Simulation summary

Within r2SCAN, MgSc2Se3 (Immm) is found to have a 3d orbital population per Sc atom (occupied states) of 2.0, an occupied Sc 3d band centre relative to E_F of -3.13 eV, a 4p orbital population per Se atom (occupied states) of 5.0 and an occupied Se 4p band centre relative to E_F of -5.17 eV.

Pb3Ti2O7 (I4/mmm) was studied in r2SCAN shifted to the HSE06 gap, where its photon energy at which the direct absorption coefficient reaches 1 μm⁻¹ equals 3.50 eV, its computed onset–gap separation (E_onset − E_gap) equals 0.85 eV, its photon energy at which the direct absorption coefficient reaches 10 μm⁻¹ equals 3.81 eV, its absorption coefficient at 589 nm from direct transitions equals 0.00 per μm and its ideal solar cell efficiency for a 0.5 μm thick absorber with direct absorption only equals 1.1 %.

Ti2AgGa3 (Imm2) was studied in r2SCAN, where its Im ε_inter at ħω = 3 eV equals 16 and its Im ε_inter at ħω = 5 eV equals 13.

Within r2SCAN, WMoSn (I4/mmm) is found to have an EFG V_zz (Sn) of -6.69 ×10²¹ V/m² and a η_Q(Sn) of 0.00.

The (100) surface of BaLaFeO4 (I4mm) (9.4 Å film) was studied in HSE06 (remark: doubtful), where its computed E_gap equals 1.2 eV.

Sn2SF2 (C2/m) was studied in r2SCAN+rVV10, where its C44 equals 12.2 GPa, its C55 equals 21.9 GPa, its C66 equals 12.9 GPa, its C15 equals -8.9 GPa, its C25 equals -2.2 GPa and its C35 equals -3.7 GPa.

Within LAK, Mn3O4 (I41/amd) is found to have an aggregate shear modulus of 54.6 GPa, a polycrystalline Young's modulus E of 145 GPa, a Poisson coefficient ν in the isotropic approximation of 0.327, an elastic constant C11 of 280 GPa, an elastic constant C12 of 85.1 GPa and an elastic constant C13 of 101 GPa.

Within r2SCAN, HgAlSI (P3m1) is found to have a harmonic mean of the directional hole effective masses of 0.598 m₀.